r²SCAN+rVV10 run on C16H16O4S (P-1) finished: shortest C–H bond length = 1.08 Å, shortest C–O bond length = 1.22 Å, shortest H–S bond length = 1.36 Å, d_NN(C–C) = 1.39 Å
DFT-r2SCAN run on Sm3ReO7 (Amm2) finished: shortest Re–O bond length = 1.90 Å, shortest Sm–O bond length = 2.27 Å